When GaMnNi₆ [P6̄m2] is calculated with HISS, the unit cell volume is 95.21 Å³, the number of formula units Z is 1 and the volume per atom is 11.90 Å³.

We ran rSCAN on Sr2Bi [I4/mmm] and found that its unit cell volume is 477.3 Å³, its number of atoms in the cell is 12 and its volume per atom is 39.78 Å³.

We ran r2SCANh on Al₂CaMg₃Na₂S₈ [P1] and found that its unit cell volume is 379.8 Å³, its number of atoms in the cell is 16 and its volume per atom is 23.74 Å³.

We ran rev-vdW-DF2 on WSiP3 [R-3m] and found that its unit cell volume (hexagonal axes, Z = 6) is 540.0 Å³.

When Eu2Y4Ag5Ga17 [C2/m] is calculated with PBE+U, the unit cell volume (Z = 2) is 1113 Å³.

We ran r2SCAN+U on Cu₂MnO₆Ti [P2/m] and found that its unit cell volume is 408.8 Å³ and its number of atoms in the cell is 40.

We ran PBEsol on As₄SSc₄Zn [R3m] and found that its unit cell volume (hexagonal axes) is 780.0 Å³ and its number of formula units Z is 3.

When Bi₂CaMn [P4/nmm] is calculated with r2SCAN, the unit cell volume (8 atoms) is 226.2 Å³.

We ran r2SCAN on In3Hf6N4 [R3m] and found that its unit cell volume (hexagonal axes) is 611.5 Å³ and its number of atoms in the cell is 39.

We ran vdW-DF3-opt1 on CaSSe [Cmcm] and found that its unit cell volume is 284.2 Å³, its number of atoms in the cell is 12 and its volume per atom is 23.69 Å³.

When Hg₂SSe [Pmn2₁] is calculated with PBEsol, the unit cell volume is 217.8 Å³ and the number of atoms in the cell is 8.

When NbNiSe₂ [Pmna] is calculated with r2SCAN+rVV10, the unit cell volume (16 atoms) is 309.8 Å³ and the volume per atom is 19.36 Å³.